With r²SCAN+rVV10, we obtain for a film of YB₂(112̄0) (P6/mmm) on Nb₅Se₄(100) (I4/m), coincidence cell 2 an interface separation energy of 1.29 J m⁻², a shortest interfacial contact distance of 2.13 Å and a contact potential difference Φ(YB₂) − Φ(Nb₅Se₄) of -1.05 eV.
Calculations on a film of Y₂O₃(110) (Ia3̄) on GdGaO₃(100) (Pnma) with r²SCAN+rVV10 yield an interface separation energy of 1.80 J m⁻², a shortest interfacial contact distance of 2.20 Å and an interface dipole (ID) of -1.15 eV.
Calculations on a film of Ba₂SnO₄(001) (I4/mmm) on BaTiO₃(110) (P4mm), coincidence cell 3 with r²SCAN+rVV10 yield an interface separation energy of 0.531 J m⁻², a shortest interfacial contact distance of 2.68 Å and an interface dipole (ID) of -1.02 eV.
Calculations on a film of Ni(111) (Fm3̄m) on Li₃As(0001) (P6₃/mmc) with r²SCAN+rVV10 (remark: this method failed a lab check: work of separation) yield an interface separation energy of 1.25 J m⁻².
Calculations on a film of Te(101̄0) (P3₁21) on InVO₄(011) (Cmcm), coincidence cell 2 with r²SCAN+rVV10 yield an interface separation energy of 0.364 J m⁻², a shortest interfacial contact distance of 2.67 Å and an interface dipole (ID) of -1.48 eV.
Calculations on Fm-3m SrF2(110) on P21/c LaTaO4(100) with r²SCAN+rVV10 yield an interface separation energy of 1.63 J m⁻², a shortest interfacial contact distance of 2.43 Å and an interface dipole (ID) of -1.26 eV.
With r²SCAN+rVV10, we obtain for P63/m Nb3S4(11-20) on C2/c Ta2O5(110) (remark: this method failed a lab check: work of separation) an interface separation energy of 0.82 J m⁻².
Calculations on I4/mcm Mo5Si3(100) on Ia-3 Sc2O3(100) with r²SCAN+rVV10 (remark: this method failed a lab check: work of separation) yield an interface separation energy of 1.97 J m⁻².
With r²SCAN+rVV10, we obtain for P4/nmm SrHCl(001) on P63/mmc Na3P(0001) an interface separation energy of 0.285 J m⁻², a shortest interfacial contact distance of 2.67 Å and an interface dipole (ID) of 0.471 eV.
With r²SCAN+rVV10, we obtain for a film of Te(101̄0) (P3₁21) on La₂Zr₂O₇(110) (Fd3̄m) an interface separation energy of 0.29 J m⁻², a shortest interfacial contact distance of 2.82 Å and an interface dipole (ID) of 0.15 eV.
With r²SCAN+rVV10, we obtain for Pnma Ca3AsN(100) on P21/m HfSe3(001) an interface separation energy of 1.16 J m⁻² and a shortest interfacial contact distance of 2.99 Å.
With r²SCAN+rVV10, we obtain for Ni(001) on V-terminated SrVO₃(001) (cubic perovskite structure) (remark: this method failed its lab check) a work of interfacial separation per unit area of 2.19 J m⁻², an adhesion work (no more than twice the surface energy of the metal) of 2.19 J m⁻² and a contact angle θ of 104 deg.
Calculations on a film of Au(100) (Fm3̄m) on Y₃GaO₆(110) (Cmc2₁) with r²SCAN+rVV10 (remark: this method failed a lab check: work of separation) yield an interface separation energy of 0.905 J m⁻².
Calculations on a film of MoP(0001) (P6̄m2) on MoO₂(100) (P4₂/mnm), coincidence cell 2 with r²SCAN+rVV10 yield an interface separation energy of 3.31 J m⁻², a shortest interfacial contact distance of 1.94 Å and a contact potential difference Φ(MoP) − Φ(MoO₂) of -2.02 eV.
With r²SCAN+rVV10, we obtain for Sn(100) on Ga₂O₃(112̄0) (corundum structure) (remark: this method failed a lab check: a work of adhesion's change between two substrates) a work of interfacial separation per unit area of 0.64 J m⁻², an adhesion work (no more than twice the surface energy of the metal) of 0.64 J m⁻² and a contact angle θ of 86 deg.
With r²SCAN+rVV10, we obtain for a film of Ti₃Ge(110) (I4̄) on ScNbO₄(010) (P2/c) (remark: this method failed a lab check: work of separation) an interface separation energy of 2.14 J m⁻².
Calculations on a film of AcH₂(111) (Fm3̄m) on BaCu₂S₂(101) (Pnma) with r²SCAN+rVV10 (remark: this method failed a lab check: work of separation) yield an interface separation energy of 1.21 J m⁻².
Calculations on Pt₃Sn(111) on Y₂Si₂O₇(110) (thortveitite structure) with r²SCAN+rVV10 (remark: this method failed a lab check: a work of adhesion's change between two substrates) yield a work of interfacial separation per unit area of 0.95 J m⁻², an adhesion work (no more than twice the surface energy of the metal) of 0.95 J m⁻² and a contact angle θ of 116 deg.
With r²SCAN+rVV10, we obtain for a film of PtSi(011) (Pnma) on NbRu(110) (P4/mmm) an interface separation energy of 4.06 J m⁻², a shortest interfacial contact distance of 2.28 Å and a contact potential difference Φ(PtSi) − Φ(NbRu) of 0.546 eV.
Calculations on a film of Bi₂SiO₅(100) (Cmc2₁) on ZnS(100) (F4̄3m) with r²SCAN+rVV10 yield an interface separation energy of 1.52 J m⁻² and a shortest interfacial contact distance of 1.98 Å.
Calculations on P63/mmc Ti3Al(10-10) on Pnma IrSi(011) with r²SCAN+rVV10 yield an interface separation energy of 4.14 J m⁻², a shortest interfacial contact distance of 2.37 Å and a contact potential difference Φ(Ti₃Al) − Φ(IrSi) of -1.43 eV.
With r²SCAN+rVV10, we obtain for a film of Se(101̄0) (P3₁21) on MnF₂(100) (P4₂/mnm) an interface separation energy of 0.347 J m⁻², a shortest interfacial contact distance of 2.93 Å and an interface dipole (ID) of -0.884 eV.
With r²SCAN+rVV10, we obtain for R-3 CaPdF6(01-12) on Pna21 ZnGeN2(010) an interface separation energy of 1.03 J m⁻², a shortest interfacial contact distance of 1.78 Å and an interface dipole (ID) of 1.38 eV.
With r²SCAN+rVV10, we obtain for CuPd(110) on YVO4(100) (zircon structure) (remark: this method failed a lab check: a work of adhesion's change between two substrates) a work of interfacial separation per unit area of 0.90 J m⁻², an adhesion work (no more than twice the surface energy of the metal) of 0.90 J m⁻² and a contact angle θ of 123 deg.